Computed values

r2SCAN gives ordered CuIn0.5Al0.5SeS [P1, No. 1] a me* of 0.17 m_0. r2SCAN gives LiRhF6 [R-3] a F_vib(50 K) of 57 meV atom⁻¹, a F_vib(100 K) of 54 meV atom⁻¹, a F_vib(200 K) of 42 meV atom⁻¹, a F_vib(298 K) of 21 meV atom⁻¹, a F_vib(600 K) of -79 meV atom⁻¹ and a F_vib(1000 K) of -269 meV atom⁻¹. r2SCAN predicts that Co4InGe6 [I-42m] has an ε″ (interband, 0.5 eV) of 52, an ε″ (interband, 0.75 eV) of 24, an ε″ (interband, 1 eV) of 18, an ε″ (interband, 1.25 eV) of 16, an ε″ (interband, 1.5 eV) of 16 and an ε″ (interband, 2 eV) of 18. r2SCAN predicts that AgPt2Zr [P4/mmm, No. 123] has a density ρ of 14.20 g cm⁻³, an average nearest-neighbor distance of 2.838 angstrom, an a-axis length of 3.469 angstrom, a unit cell dimension c of 5.726 angstrom and a mean Zr-site bond distance (CN = 10) of 2.848 angstrom. r2SCAN gives Zr2Sc6La [P-6m2, No. 187] a magnetic moment per atom of 0.4 μ_B/atom. r2SCAN predicts that Zr8Co2IrCu [C222] has an iridium site moment of 0.04 μ_B. r2SCAN gives La2Al3 [Fdd2] a resistivity–mean free path product along the worst axis of 40.5 ×10⁻¹⁶ Ω m². r2SCAN+U gives CoSr2BaF8 [P2/m, No. 10] a ratio of bulk modulus to shear modulus of 2.55, a longitudinal sound velocity of 4.86 km/s, a shear sound velocity of 2.46 km/s, an average speed of sound of 2.76 km/s, a θD of 329 K and a minimum lattice contribution to the thermal conductivity of 0.87 W/(m·K). r2SCAN+rVV10 shifted to the HSE06 gap predicts that BiAuNaK [P21/m, No. 11] has a refractive index along the b axis at 589 nm of 3.33, a n(589 nm) at 17° from the a axis of 3.29 and a refractive index at 32° from [001] at a wavelength of 589 nm of 5.10. r2SCAN predicts that Gd6WO12 [R-3] (at 300 K) has a phonon thermal conductivity in the a direction inside one 100 nm grain of 2.5 W/(m·K), a lattice contribution to the thermal conductivity along b within one grain of size 100 nm of 2.5 W/(m·K) and a c-axis lattice thermal conductivity of a single 100 nm grain of 3.2 W/(m·K). r2SCAN gives Zr3MgCN3 [Pm-3m, No. 221] a lowest plasma energy Ep over electric-field directions of 4.57 eV, a median-to-maximum ratio of the plasma frequencies along the three principal axes of 1, a solar absorptivity of a planar surface of 60 %, a visible light transmittance of a film 200 nm thick of 4 %, a plasmonic figure of merit −ε′/ε″ at 555 nm of 0.00 and a spectral reflectance at 555 nm of 18 %. r2SCAN+rVV10 gives Bi3O2Se3 [I4/mmm, No. 139] a n(Se 4p) per atom summed over filled states of 4.5 and a DOS-weighted average of E − E_VBM over occupied Se 4p states of -2.53 eV.